At the r2SCAN level, ZrNiAg in #129 shows a CIELAB lightness L* of 77, a color coordinate a* of -1, a colour coordinate b* of -2 and a C* of 3.
According to r2SCAN, TiTaB₄ in #119 has a CIELAB lightness L* of 77, a color coordinate a* of 5, a colour coordinate b* of 9 and a C* of 10.
At the r2SCAN level, TaRu2 in Pnma shows a CIELAB lightness L* of 81, a color coordinate a* of -1, a colour coordinate b* of 1 and a C* of 1.
At the r2SCAN level, Ca₄CuAg in #15 shows a CIELAB lightness L* of 89, a color coordinate a* of -3, a colour coordinate b* of 9 and a C* of 9.
According to r2SCAN, CrAg₇ in #225 has a CIELAB lightness L* of 90, a color coordinate a* of 0.00, a colour coordinate b* of 2 and a C* of 2.
At the r2SCAN level, Sr2Mg3In4 in Cmce shows a CIELAB lightness L* of 85, a color coordinate a* of 1, a colour coordinate b* of 3 and a C* of 3.
According to r2SCAN, Pd8CuGa2 in Immm has a CIELAB lightness L* of 82, a color coordinate a* of 0.00, a colour coordinate b* of 4 and a C* of 4.
At the r2SCAN level, Y₃Mg₃Ag₂Ga in #189 shows a CIELAB lightness L* of 83, a color coordinate a* of 0.00, a colour coordinate b* of 1 and a C* of 1.
At the r2SCAN+rVV10 level, PtAlTe₄ in #12 shows a CIELAB lightness L* of 79, a color coordinate a* of -5, a colour coordinate b* of 10 and a C* of 11.
According to r2SCAN, AgZn₄Al₅ in #12 has a CIELAB lightness L* of 90, a color coordinate a* of 3, a colour coordinate b* of -4 and a C* of 5.
According to r2SCAN, LiSrSnN in #107 has a CIELAB lightness L* of 62, a color coordinate a* of 10, a colour coordinate b* of -8 and a C* of 13.
According to r2SCAN, ScCoIr in #74 has a CIELAB lightness L* of 82, a color coordinate a* of -1, a colour coordinate b* of 2 and a C* of 2.
According to r2SCAN, BaMg₄AuZn₂ in #166 has a CIELAB lightness L* of 89, a color coordinate a* of -3, a colour coordinate b* of 0.00 and a C* of 3.
At the r2SCAN level, Y₃AuAl₂ in #123 shows a CIELAB lightness L* of 81, a color coordinate a* of -3, a colour coordinate b* of 3 and a C* of 4.
According to r2SCAN+rVV10, BaAu₂SnBi in #119 has a CIELAB lightness L* of 77, a color coordinate a* of 7, a colour coordinate b* of 11 and a C* of 13.
According to r2SCAN+rVV10, Bi₂SbTe₃ in #164 has a CIELAB lightness L* of 87, a color coordinate a* of -1, a colour coordinate b* of -3 and a C* of 4.